{"formula": "Hf3In", "sg": "I4/mmm", "xc": "r2SCAN", "C11 [GPa]": 167, "C12 [GPa]": 93.9, "C13 [GPa]": 72.7, "C33 [GPa]": 175, "C44 [GPa]": 80.9, "C66 [GPa]": 86.2}
{"formula": "NiLaGeSi", "sg": "Cmcm, no. 63", "xc": "r2SCAN", "C11 [GPa]": 171, "C12 [GPa]": 73.1, "C13 [GPa]": 56.9, "C22 [GPa]": 183, "C23 [GPa]": 77.3, "C33 [GPa]": 200}
{"formula": "Sc2O2Se", "sg": "P63/mmc, no. 194", "xc": "r2SCAN", "C11 [GPa]": 221, "C12 [GPa]": 99.4, "C13 [GPa]": 89.4, "C33 [GPa]": 249, "C44 [GPa]": 82.1}
{"formula": "NiAu2(NH3)2(CN)4", "sg": "C2/c, no. 15", "xc": "r2SCAN+rVV10", "C46 [GPa]": -1.9}